Computed values

Q: What does DFT (r2SCAN) give for KBrCl6 (space group C2/m) ([100]–[010] shear strain: +3%)?
A: The calculated energy band gap is 2.3 eV.

Q: What does AM05 give for ZrSiO4 (space group I41/amd) (+3% biaxial strain in the (110) plane)?
A: The calculated energy band gap is 4.4 eV.
As measured, unstrained ZrSiO4 (body-centred tetragonal, I41/amd) has a band gap of 6.5 eV (approximate).

Task: estimate the HLE16 result for PbAg2SnS4 (space group I222) (started as I222 (form 1)).
Answer: calculated energy band gap 1.5 eV

Q: What does hybrid DFT (HSE06) give for Rb8H3Cl4F (space group R-3m)?
A: The calculated energy band gap is 4.8 eV.

Task: estimate the hybrid DFT (HSE06) result for Sr2IO6 (space group P4/mnc).
Answer: calculated energy band gap 0.7 eV

Task: estimate the r²SCAN+rVV10 result for the barium scandium telluride BaSc2Te4 (space group Cmcm).
Answer: calculated energy band gap 0.4 eV

Q: What does hybrid DFT (HSE06) give for Sc8CSe3S4 (space group R-3m)?
A: The calculated energy band gap is 0.0 eV.

Q: What does DFT (r2SCAN) give for the Rh-Zn compound RhZn13 (space group C2/m)?
A: The calculated energy band gap is 0.0 eV.